Calculations on Mg3Cu (Pnma) with r2SCAN meta-GGA yield a width of the hyperbolic frequency range of 0.00 eV and an average interband ε₂ between 800 and 2500 nm of 74. Calculations on Ag5Cu3HP4O16 (C2/c) with r2SCAN meta-GGA yield a m_h* along b of 1.2 mₑ and a m_h* along a of 49 mₑ. Calculations on N replacing O in CsSm(CO3)2 (C2/c) (Wyckoff position 8f (0.09, 0.38, 0.1)) with r²SCAN with HSE06 band edges yield an unpaired-electron count n_unp at a net charge of 0 of 1 and an unpaired-electron count n_unp at a net charge of -1 of 0.00. With r2SCAN meta-GGA, we obtain for LaZnZr2N4 (Cmcm) an unsigned quadrupole coupling constant (QCC) of Zn of 1.49 MHz, a highest ν_NQR(Zn) of 0.406 MHz, a V_zz(Zr) of -2.79 ×10²¹ V/m², a quadrupole asymmetry parameter for zirconium of 0.77, an unsigned quadrupole coupling constant (QCC) of Zr of 11.9 MHz and a highest ν_NQR(Zr) of 3.26 MHz. With r2SCAN meta-GGA, we obtain for Fe2Pt5Al (Pbam) an avg. Bader vol. (Fe) of 9.6 Å3, an avg. Bader vol. (Pt) of 18.3 Å3 and an avg. Bader vol. (Al) of 4.6 Å3. Calculations on CrNb2Te6 (P-1) with r²SCAN+rVV10 yield a Fermi-level DOS including spin-orbit effects of 0.38 per eV per atom. With r2SCAN meta-GGA, we obtain for Ni interstitial migration in ZnS (F-43m) (zinc-blende, net charge 0) an E_m (3D) of 0.69 eV. Calculations on yttrium aluminum garnet (Y3Al5O12) with DFT (PBEsol) yield a C33 of 320 GPa, a C44 of 107 GPa and a C66 of 107 GPa. When it is measured, the C44 is 115 GPa (cubic). With r²SCAN + spin-orbit coupling, we obtain for hole transport in B3 BeSe a maximum power factor divided by relaxation time at 600 K with a Seebeck coefficient magnitude of at least 100 μV/K of 26 ×10¹⁰ W/(m K² s). Calculations on Ti4MnAg3 (P4/mmm) with HSE06 hybrid DFT yield a density of electronic states g(E) within roughly 0.2 eV on either side of the Fermi level of 0.507 states/eV per atom, a spin polarisation in the vicinity of the Fermi level of -8.55 % and a largest atomic spin magnetic moment of 1.129 μ_B. With r2SCAN meta-GGA, we obtain for Hf2RhGa2 (P4/mbm) a Fermi-level DOS including spin-orbit effects of 0.43 per eV per atom. Calculations on Co2GaGe (Fm-3m) with BEEF-vdW yield a lowest ω_opt(Γ) (< 0 if imaginary) of 182.5 cm⁻¹.